Calculated properties

When amorphous 72.7ZnO–20.3GeO2–7In2O3 (mol%) is calculated with r2SCAN with HSE06's shift (remark: a learned potential made the glass), the index of refraction at 633 nm is 1.995.
We ran r2SCAN with HSE06's shift on amorphous 67.5ZnO–13Ga2O3–14.2SnO2–5.3In2O3 (mol%) (remark: a learned potential made the glass) and found that its index of refraction at 633 nm is 2.040.
When amorphous ZTO (Sn:Zn = 79:21) is calculated with r2SCAN with HSE06's shift (remark: a learned potential made the glass), the index of refraction at 633 nm is 2.056.
When amorphous In66Zn34 oxide is calculated with r2SCAN with HSE06's shift (remark: a learned potential made the glass), the index of refraction at 633 nm is 2.151.
When amorphous tin magnesium oxide (Sn0.71Mg0.29O1.71) is calculated with r2SCAN with HSE06's shift (remark: a learned potential made the glass), the index of refraction at 633 nm is 1.986.
When amorphous indium aluminum tin zinc oxide (In0.43Al0.28Sn0.21Zn0.08O1.565) is calculated with r2SCAN with HSE06's shift (remark: a learned potential made the glass), the index of refraction at 633 nm is 1.976.
When amorphous zinc indium tungsten oxide (Zn0.72In0.23W0.05O1.215) is calculated with r2SCAN with HSE06's shift (remark: a learned potential made the glass), the index of refraction at 633 nm is 2.093.